Computed values

Within DFT (PBEsol), Fe$_2$Pd intermetallic (Fd$\bar{3}$m) is found to have a mean spin polarisation of a current that phonons alone scatter of 69 %, a largest spin polarisation along any direction of a current that phonons alone scatter of 69 %, a size of the mean spin polarisation of a current that phonons alone scatter of 69 % and a phonon-limited resistivity at 300 K along the best direction of 9.67 μΩ cm.

Within DFT (PBEsol), Li$_3$Mn$_5$Ni$_5$Ge$_5$ (lithium manganese nickel germanide) (I$\bar{4}$m2) is found to have a mean spin polarisation of a current that phonons alone scatter of 100 %, a largest spin polarisation along any direction of a current that phonons alone scatter of 100 %, a size of the mean spin polarisation of a current that phonons alone scatter of 100 % and a phonon-limited resistivity at 300 K along the best direction of 12.41 μΩ cm.